Simulation summary

At the HSE06 hybrid DFT level, a H interstitial in Hf2N2S (P-3m1, trigonal) shows a (+1/-1) thermodynamic transition level above the valence band edge of 1.29 eV and a (+1/-1) thermodynamic transition level below the conduction band edge of 0.48 eV.
According to r²SCAN with HSE06 band edges, a Pm substitutional on Ba in palmierite-type barium orthovanadate (6c site (0, 0, 0.21)) (remark: 4f levels left out) has a (+1/0) thermodynamic transition level above the valence band edge of 4.49 eV and a (+1/0) thermodynamic transition level below the conduction band edge of 0.89 eV.
According to r²SCAN with HSE06 band edges, an O vacancy in Lu4Zr3O12 (P1, triclinic) (crystallographic site 1a located at 0.57, 0.12, 0.46) (remark: further charges may be stable) has a (+2/+1) thermodynamic transition level above the valence band edge of 3.77 eV, a (+2/+1) thermodynamic transition level below the conduction band edge of 2.18 eV, a (+1/0) thermodynamic transition level above the valence band edge of 4.20 eV, a (+1/0) thermodynamic transition level below the conduction band edge of 1.76 eV, a (0/-1) thermodynamic transition level above the valence band edge of 5.00 eV and a (0/-1) thermodynamic transition level below the conduction band edge of 0.96 eV.
At the r2SCAN meta-GGA level, a N vacancy in hexagonal gallium nitride shows a (+3/+1) thermodynamic transition level above the valence band edge of -0.14 eV and a (+1/0) thermodynamic transition level above the valence band edge of 2.42 eV.
At the HSE06 hybrid DFT level, a Zr substitutional on La in NaLaGa4S8 (Fddd, orthorhombic) (crystallographic site 8a located at 0.12, 0.12, 0.12) shows a (+1/0) thermodynamic transition level above the valence band edge of 2.00 eV and a (+1/0) thermodynamic transition level below the conduction band edge of 1.22 eV.
At the HSE06 hybrid DFT level, a Li interstitial in hafnium disulfide (R-3m, rhombohedral) shows a (+1/0) thermodynamic transition level above the valence band edge of 1.80 eV and a (+1/0) thermodynamic transition level below the conduction band edge of 0.02 eV.
At the DD-RSH-CAM level, a K substitutional on Ba in Ba8Al10O5(BO3)12 (P-1, triclinic) (2i site at (0.28, 0.45, 0.86)) (remark: further charges may be stable) shows a (0/-1) thermodynamic transition level above the valence band edge of 2.93 eV and a (0/-1) thermodynamic transition level below the conduction band edge of 5.71 eV.
According to HSE06 hybrid DFT, a Cu vacancy in Cu6SnWSe8 (F-43m, cubic) has a (0/-1) thermodynamic transition level above the valence band edge of 0.14 eV and a (0/-1) thermodynamic transition level below the conduction band edge of 0.91 eV.
According to HSE06 hybrid DFT, a Mg vacancy in chalcopyrite magnesium silicon arsenide (remark: further charges may be stable) has a (+2/0) thermodynamic transition level above the valence band edge of 0.11 eV, a (+2/0) thermodynamic transition level below the conduction band edge of 1.70 eV, a (0/-1) thermodynamic transition level above the valence band edge of 0.46 eV, a (0/-1) thermodynamic transition level below the conduction band edge of 1.35 eV, a (-1/-2) thermodynamic transition level above the valence band edge of 0.78 eV and a (-1/-2) thermodynamic transition level below the conduction band edge of 1.03 eV.
At the r²SCAN with HSE06 band edges level, a Tb vacancy in Tb3CuSnS7 (P6_3, hexagonal) (remark: 4f levels left out) shows a (-2/-3) thermodynamic transition level above the valence band edge of 1.23 eV and a (-2/-3) thermodynamic transition level below the conduction band edge of 1.33 eV.
At the DD-RSH-CAM level, a H interstitial in Hg3Se2Cl2 (I2_13, cubic) shows a (+1/-1) thermodynamic transition level above the valence band edge of 3.01 eV and a (+1/-1) thermodynamic transition level below the conduction band edge of 0.53 eV.
At the HSE06 hybrid DFT level, a B substitutional on Sn in antifluorite magnesium stannide shows a (0/-1) thermodynamic transition level above the valence band edge of 0.01 eV and a (0/-1) thermodynamic transition level below the conduction band edge of 0.18 eV.
At the HSE06 hybrid DFT level, the P-vacancy pair (P_Si–V_Si) in zircon-type ZrSiO4 (remark: P_Si–v_Si(+1) can rearrange into a lower defect; the host may rearrange around P_Si–v_Si(+1); P_Si–v_Si can rearrange into a lower defect) shows a (+1/0) thermodynamic transition level above the valence band edge of 1.90 eV and a (+1/0) thermodynamic transition level below the conduction band edge of 4.55 eV.
According to r²SCAN with HSE06 band edges, a Sn-on-Cu antisite in copper cadmium tin sulfide (Pmn2_1, orthorhombic) (remark: further charges may be stable) has a (+2/+1) thermodynamic transition level above the valence band edge of 0.14 eV, a (+2/+1) thermodynamic transition level below the conduction band edge of 0.99 eV, a (+1/0) thermodynamic transition level above the valence band edge of 1.12 eV and a (+1/0) thermodynamic transition level below the conduction band edge of 0.01 eV.
At the DD-RSH-CAM level, a Li substitutional on Ca in Ca3Al2N4 (C2/c, monoclinic) (4e Wyckoff site, (x, y, z) = (0, 0.1, 0.25)) shows a (0/-1) thermodynamic transition level above the valence band edge of 0.76 eV and a (0/-1) thermodynamic transition level below the conduction band edge of 3.74 eV.
According to r²SCAN with HSE06 band edges, interstitial H in MgSe2O5 (Pbcn) has a (+1/0) thermodynamic transition level above the valence band edge of 2.29 eV and a (+1/0) thermodynamic transition level below the conduction band edge of 2.10 eV.